Formula & Symmetry & Case & Functional & Result \\
\hline
PtCoF6 & R-3, #148 & +1.6% isotropic strain within the (10-10) plane & GGA-PBEsol & net magnetization 0.38 μB/atom \\
Y2Sc4AlN7 & R-3m & neutral N vacancy (site 2 of 4), 42-atom cell, from the pure elements & PET-OMAD-S (machine-learned potential) & formation enthalpy 3.48 eV \\
Pt6Zn2B & Fm-3m & - & r²SCAN & C_abs/V of a small sphere in water (400–700 nm) 14 μm²/μm³; C_abs/V of a small sphere in water (700–1350 nm) 2.5 μm²/μm³ \\
ZrCuKSe3 & Cmcm, #63 & - & HSE06+SOC & undoped thermopower S at 600 K with relaxation time inversely proportional to the DOS 644 uV/K; undoped thermopower S at 900 K with relaxation time inversely proportional to the DOS 403 uV/K \\
CoZr6Ge2 & P-62m, #189 & - & r²SCAN & intraband plasma frequency 3.14 eV; RMS Fermi velocity 2.55 ×10⁵ m/s; ρ·λ 13.6 ×10⁻¹⁶ Ω m²; plasma frequency along the direction where it is lowest 2.40 eV; largest principal value of ωp 4.25 eV; best-axis ρλ 7.86 ×10⁻¹⁶ Ω m² \\
GaTi3C & P2/m, #10 & - & r²SCAN & PDOS(EF) of titanium 3d orbitals per eV per atom of Ti 0.85; PDOS(EF) of gallium 4s orbitals per eV per atom of Ga 0.007; PDOS(EF) of gallium 4p orbitals per eV per atom of Ga 0.086; PDOS(EF) of carbon 2p orbitals per eV per atom of C 0.039 \\
Ga2CuAuLa & P4/nmm, #129 & (110) slab, 6.5 Å slab & r²SCAN & average distance from each atom to its closest neighbor 2.636 Å; geometric slab thickness excluding atomic radii 4.527 Å; min. internuclear distance 2.344 Å \\
SrZn2O3 & Immm & Pr on Sr's site, in the growth that favours it most & r2SCAN with HSE06 band edges & formation energy ΔEf with the Fermi level at the center of the bandgap -0.19 eV \\